DFT results

BaGeN2 in I-42d / r²SCAN shifted to the HSE06 gap / lowest photon energy with direct absorption coefficient α_dir ≥ 1 μm⁻¹ 4.06 eV / calculated absorption threshold measured from the band-gap energy 0.38 eV / lowest photon energy with direct absorption coefficient α_dir ≥ 10 μm⁻¹ 4.33 eV / coefficient of direct absorption for 589 nm light 0.00 per μm / ideal solar cell efficiency η (thickness L = 0.5 μm, direct absorption) 0.0 %
tetraphosphorus nonaoxide in R-3c / r²SCAN+rVV10 shifted to the HSE06 gap / lowest photon energy with direct absorption coefficient α_dir ≥ 1 μm⁻¹ 7.00 eV / calculated absorption threshold measured from the band-gap energy 0.08 eV / lowest photon energy with direct absorption coefficient α_dir ≥ 10 μm⁻¹ 7.36 eV / coefficient of direct absorption for 589 nm light 0.00 per μm / ideal solar cell efficiency η (thickness L = 0.5 μm, direct absorption) 0.0 %
Na2MnCrF7 in P3121 / r²SCAN+U shifted to the HSE06 gap / lowest photon energy with direct absorption coefficient α_dir ≥ 1 μm⁻¹ 4.46 eV / calculated absorption threshold measured from the band-gap energy 0.01 eV / lowest photon energy with direct absorption coefficient α_dir ≥ 10 μm⁻¹ 4.75 eV / coefficient of direct absorption for 589 nm light 0.00 per μm / ideal solar cell efficiency η (thickness L = 0.5 μm, direct absorption) 0.0 %
Y4MnOSe6 in P63mc / r²SCAN shifted to the HSE06 gap / lowest photon energy with direct absorption coefficient α_dir ≥ 1 μm⁻¹ 2.91 eV / calculated absorption threshold measured from the band-gap energy 0.14 eV / lowest photon energy with direct absorption coefficient α_dir ≥ 10 μm⁻¹ 3.11 eV / coefficient of direct absorption for 589 nm light 0.00 per μm / ideal solar cell efficiency η (thickness L = 0.5 μm, direct absorption) 5.6 %
RbV(HPO3)2 in Cmc21 / r²SCAN+U shifted to the HSE06 gap / lowest photon energy with direct absorption coefficient α_dir ≥ 1 μm⁻¹ 3.29 eV / calculated absorption threshold measured from the band-gap energy 0.35 eV / lowest photon energy with direct absorption coefficient α_dir ≥ 10 μm⁻¹ 5.16 eV / coefficient of direct absorption for 589 nm light 0.00 per μm / ideal solar cell efficiency η (thickness L = 0.5 μm, direct absorption) 2.5 %
BaSr2PbS4 in Imma / r²SCAN shifted to the HSE06 gap + spin-orbit coupling / lowest photon energy with direct absorption coefficient α_dir ≥ 1 μm⁻¹ 2.86 eV / calculated absorption threshold measured from the band-gap energy 0.02 eV / lowest photon energy with direct absorption coefficient α_dir ≥ 10 μm⁻¹ 3.32 eV / coefficient of direct absorption for 589 nm light 0.00 per μm / ideal solar cell efficiency η (thickness L = 0.5 μm, direct absorption) 6.1 %
K₆TlF₁₂ in R-3 / r²SCAN shifted to the HSE06 gap / lowest photon energy with direct absorption coefficient α_dir ≥ 1 μm⁻¹ 3.33 eV / calculated absorption threshold measured from the band-gap energy 0.18 eV / lowest photon energy with direct absorption coefficient α_dir ≥ 10 μm⁻¹ 4.98 eV / coefficient of direct absorption for 589 nm light 0.00 per μm / ideal solar cell efficiency η (thickness L = 0.5 μm, direct absorption) 0.7 %
K2Zn(SeO3)2 in R-3m / r²SCAN shifted to the HSE06 gap / lowest photon energy with direct absorption coefficient α_dir ≥ 1 μm⁻¹ 6.00 eV / calculated absorption threshold measured from the band-gap energy 0.04 eV / lowest photon energy with direct absorption coefficient α_dir ≥ 10 μm⁻¹ 6.14 eV / coefficient of direct absorption for 589 nm light 0.00 per μm / ideal solar cell efficiency η (thickness L = 0.5 μm, direct absorption) 0.0 %
Tl₅BiF₈ in R-3m / r²SCAN shifted to the HSE06 gap / lowest photon energy with direct absorption coefficient α_dir ≥ 1 μm⁻¹ 4.38 eV / calculated absorption threshold measured from the band-gap energy 0.01 eV / lowest photon energy with direct absorption coefficient α_dir ≥ 10 μm⁻¹ 4.85 eV / coefficient of direct absorption for 589 nm light 0.00 per μm / ideal solar cell efficiency η (thickness L = 0.5 μm, direct absorption) 0.0 %
Li₂TlCrF₈ in Cmmm / r²SCAN+U shifted to the HSE06 gap / lowest photon energy with direct absorption coefficient α_dir ≥ 1 μm⁻¹ 4.37 eV / calculated absorption threshold measured from the band-gap energy 0.92 eV / lowest photon energy with direct absorption coefficient α_dir ≥ 10 μm⁻¹ 6.26 eV / coefficient of direct absorption for 589 nm light 0.00 per μm / ideal solar cell efficiency η (thickness L = 0.5 μm, direct absorption) 0.0 %
dolomite-type MgSn(BO₃)₂ / r²SCAN shifted to the HSE06 gap / lowest photon energy with direct absorption coefficient α_dir ≥ 1 μm⁻¹ 5.95 eV / calculated absorption threshold measured from the band-gap energy 0.11 eV / lowest photon energy with direct absorption coefficient α_dir ≥ 10 μm⁻¹ 6.93 eV / coefficient of direct absorption for 589 nm light 0.00 per μm / ideal solar cell efficiency η (thickness L = 0.5 μm, direct absorption) 0.0 %
NaYSi2O6 in P21/c / r²SCAN shifted to the HSE06 gap / lowest photon energy with direct absorption coefficient α_dir ≥ 1 μm⁻¹ 7.01 eV / calculated absorption threshold measured from the band-gap energy 0.46 eV / lowest photon energy with direct absorption coefficient α_dir ≥ 10 μm⁻¹ 8.17 eV / coefficient of direct absorption for 589 nm light 0.00 per μm / ideal solar cell efficiency η (thickness L = 0.5 μm, direct absorption) 0.0 %
antimony(III) chloride in Pnma / r²SCAN+rVV10 shifted to the HSE06 gap / lowest photon energy with direct absorption coefficient α_dir ≥ 1 μm⁻¹ 4.58 eV / calculated absorption threshold measured from the band-gap energy 0.07 eV / lowest photon energy with direct absorption coefficient α_dir ≥ 10 μm⁻¹ 4.84 eV / coefficient of direct absorption for 589 nm light 0.00 per μm / ideal solar cell efficiency η (thickness L = 0.5 μm, direct absorption) 0.0 %
Na₃H₂F in P-3m1 / r²SCAN shifted to the HSE06 gap / lowest photon energy with direct absorption coefficient α_dir ≥ 1 μm⁻¹ 5.93 eV / calculated absorption threshold measured from the band-gap energy 1.13 eV / lowest photon energy with direct absorption coefficient α_dir ≥ 10 μm⁻¹ 6.09 eV / coefficient of direct absorption for 589 nm light 0.00 per μm / ideal solar cell efficiency η (thickness L = 0.5 μm, direct absorption) 0.0 %
Li4ThSe4 in C2/m / r²SCAN shifted to the HSE06 gap / lowest photon energy with direct absorption coefficient α_dir ≥ 1 μm⁻¹ 2.96 eV / calculated absorption threshold measured from the band-gap energy 0.15 eV / lowest photon energy with direct absorption coefficient α_dir ≥ 10 μm⁻¹ 3.73 eV / coefficient of direct absorption for 589 nm light 0.00 per μm / ideal solar cell efficiency η (thickness L = 0.5 μm, direct absorption) 4.7 %
kyanite-type Al₂GeO₅ in P-1 / r²SCAN shifted to the HSE06 gap / lowest photon energy with direct absorption coefficient α_dir ≥ 1 μm⁻¹ 6.17 eV / calculated absorption threshold measured from the band-gap energy 0.13 eV / lowest photon energy with direct absorption coefficient α_dir ≥ 10 μm⁻¹ 6.88 eV / coefficient of direct absorption for 589 nm light 0.00 per μm / ideal solar cell efficiency η (thickness L = 0.5 μm, direct absorption) 0.0 %
LiZnCrF₆ in P-31c / r²SCAN+U shifted to the HSE06 gap / lowest photon energy with direct absorption coefficient α_dir ≥ 1 μm⁻¹ 5.86 eV / calculated absorption threshold measured from the band-gap energy 0.15 eV / lowest photon energy with direct absorption coefficient α_dir ≥ 10 μm⁻¹ 7.59 eV / coefficient of direct absorption for 589 nm light 0.00 per μm / ideal solar cell efficiency η (thickness L = 0.5 μm, direct absorption) 0.0 %
CsNb(PO4)2 in C2/m / r²SCAN shifted to the HSE06 gap / lowest photon energy with direct absorption coefficient α_dir ≥ 1 μm⁻¹ 4.43 eV / calculated absorption threshold measured from the band-gap energy 0.17 eV / lowest photon energy with direct absorption coefficient α_dir ≥ 10 μm⁻¹ 4.59 eV / coefficient of direct absorption for 589 nm light 0.00 per μm / ideal solar cell efficiency η (thickness L = 0.5 μm, direct absorption) 0.0 %
CsGdS₂ in P6₃/mmc / r²SCAN+rVV10 shifted to the HSE06 gap / lowest photon energy with direct absorption coefficient α_dir ≥ 1 μm⁻¹ 3.58 eV / calculated absorption threshold measured from the band-gap energy 0.47 eV / lowest photon energy with direct absorption coefficient α_dir ≥ 10 μm⁻¹ 3.73 eV / coefficient of direct absorption for 589 nm light 0.00 per μm / ideal solar cell efficiency η (thickness L = 0.5 μm, direct absorption) 1.5 %
C₁₆H₃₆I₈N₄O₄Pb₃ in P-1 / r²SCAN shifted to the HSE06 gap + spin-orbit coupling / lowest photon energy with direct absorption coefficient α_dir ≥ 1 μm⁻¹ 3.15 eV / calculated absorption threshold measured from the band-gap energy 0.03 eV / lowest photon energy with direct absorption coefficient α_dir ≥ 10 μm⁻¹ 3.19 eV / coefficient of direct absorption for 589 nm light 0.00 per μm / ideal solar cell efficiency η (thickness L = 0.5 μm, direct absorption) 3.1 %
Na₄MgH₆ in Cc / r²SCAN shifted to the HSE06 gap / lowest photon energy with direct absorption coefficient α_dir ≥ 1 μm⁻¹ 4.38 eV / calculated absorption threshold measured from the band-gap energy 0.08 eV / lowest photon energy with direct absorption coefficient α_dir ≥ 10 μm⁻¹ 5.14 eV / coefficient of direct absorption for 589 nm light 0.00 per μm / ideal solar cell efficiency η (thickness L = 0.5 μm, direct absorption) 0.0 %
NaTcF₅ in C2/c / r²SCAN shifted to the HSE06 gap / lowest photon energy with direct absorption coefficient α_dir ≥ 1 μm⁻¹ 4.32 eV / calculated absorption threshold measured from the band-gap energy 0.83 eV / lowest photon energy with direct absorption coefficient α_dir ≥ 10 μm⁻¹ 4.47 eV / coefficient of direct absorption for 589 nm light 0.00 per μm / ideal solar cell efficiency η (thickness L = 0.5 μm, direct absorption) 0.0 %
MnFeCl₄ in C2/m / r²SCAN+U+rVV10 shifted to the HSE06 gap / lowest photon energy with direct absorption coefficient α_dir ≥ 1 μm⁻¹ 3.82 eV / calculated absorption threshold measured from the band-gap energy 0.57 eV / lowest photon energy with direct absorption coefficient α_dir ≥ 10 μm⁻¹ 5.66 eV / coefficient of direct absorption for 589 nm light 0.00 per μm / ideal solar cell efficiency η (thickness L = 0.5 μm, direct absorption) 0.5 %
CaMnBr₄ in C2/m / r²SCAN+U+rVV10 shifted to the HSE06 gap / lowest photon energy with direct absorption coefficient α_dir ≥ 1 μm⁻¹ 5.09 eV / calculated absorption threshold measured from the band-gap energy 0.42 eV / lowest photon energy with direct absorption coefficient α_dir ≥ 10 μm⁻¹ 5.70 eV / coefficient of direct absorption for 589 nm light 0.00 per μm / ideal solar cell efficiency η (thickness L = 0.5 μm, direct absorption) 0.0 %
Rb₃Mn₂Cl₂F₅ in I4/mmm / r²SCAN+U shifted to the HSE06 gap / lowest photon energy with direct absorption coefficient α_dir ≥ 1 μm⁻¹ 6.43 eV / calculated absorption threshold measured from the band-gap energy 0.82 eV / lowest photon energy with direct absorption coefficient α_dir ≥ 10 μm⁻¹ 7.32 eV / coefficient of direct absorption for 589 nm light 0.00 per μm / ideal solar cell efficiency η (thickness L = 0.5 μm, direct absorption) 0.0 %
K₃ReCl₇ in Cm / r²SCAN+rVV10 shifted to the HSE06 gap / lowest photon energy with direct absorption coefficient α_dir ≥ 1 μm⁻¹ 3.13 eV / calculated absorption threshold measured from the band-gap energy 0.01 eV / lowest photon energy with direct absorption coefficient α_dir ≥ 10 μm⁻¹ 4.07 eV / coefficient of direct absorption for 589 nm light 0.00 per μm / ideal solar cell efficiency η (thickness L = 0.5 μm, direct absorption) 1.9 %
C₄H₂Cl₂O₃ in P-1 / r²SCAN+rVV10 shifted to the HSE06 gap / lowest photon energy with direct absorption coefficient α_dir ≥ 1 μm⁻¹ 4.67 eV / calculated absorption threshold measured from the band-gap energy 0.02 eV / lowest photon energy with direct absorption coefficient α_dir ≥ 10 μm⁻¹ 4.77 eV / coefficient of direct absorption for 589 nm light 0.00 per μm / ideal solar cell efficiency η (thickness L = 0.5 μm, direct absorption) 0.0 %
C₇H₁₀AgN₃O₃ in P-1 / r²SCAN+rVV10 shifted to the HSE06 gap / lowest photon energy with direct absorption coefficient α_dir ≥ 1 μm⁻¹ 3.81 eV / calculated absorption threshold measured from the band-gap energy 0.09 eV / lowest photon energy with direct absorption coefficient α_dir ≥ 10 μm⁻¹ 5.39 eV / coefficient of direct absorption for 589 nm light 0.00 per μm / ideal solar cell efficiency η (thickness L = 0.5 μm, direct absorption) 0.2 %
ordered Rb₀.₅K₀.₅Ti₂P₃O₁₂ in R-3 / r²SCAN shifted to the HSE06 gap / lowest photon energy with direct absorption coefficient α_dir ≥ 1 μm⁻¹ 4.60 eV / calculated absorption threshold measured from the band-gap energy 0.10 eV / lowest photon energy with direct absorption coefficient α_dir ≥ 10 μm⁻¹ 4.71 eV / coefficient of direct absorption for 589 nm light 0.00 per μm / ideal solar cell efficiency η (thickness L = 0.5 μm, direct absorption) 0.0 %
PtC₆N₄H₁₂Cl₂ in P-1 / r²SCAN+rVV10 shifted to the HSE06 gap / lowest photon energy with direct absorption coefficient α_dir ≥ 1 μm⁻¹ 4.52 eV / calculated absorption threshold measured from the band-gap energy 0.15 eV / lowest photon energy with direct absorption coefficient α_dir ≥ 10 μm⁻¹ 5.28 eV / coefficient of direct absorption for 589 nm light 0.00 per μm / ideal solar cell efficiency η (thickness L = 0.5 μm, direct absorption) 0.0 %
C₁₂H₁₀N₄O₂ in C2/c / r²SCAN+rVV10 shifted to the HSE06 gap / lowest photon energy with direct absorption coefficient α_dir ≥ 1 μm⁻¹ 4.72 eV / calculated absorption threshold measured from the band-gap energy 0.07 eV / lowest photon energy with direct absorption coefficient α_dir ≥ 10 μm⁻¹ 4.89 eV / coefficient of direct absorption for 589 nm light 0.00 per μm / ideal solar cell efficiency η (thickness L = 0.5 μm, direct absorption) 0.0 %
RbUOCl₄ in C2/m / r²SCAN+rVV10 shifted to the HSE06 gap / lowest photon energy with direct absorption coefficient α_dir ≥ 1 μm⁻¹ 5.14 eV / calculated absorption threshold measured from the band-gap energy 1.34 eV / lowest photon energy with direct absorption coefficient α_dir ≥ 10 μm⁻¹ 5.36 eV / coefficient of direct absorption for 589 nm light 0.00 per μm / ideal solar cell efficiency η (thickness L = 0.5 μm, direct absorption) 0.0 %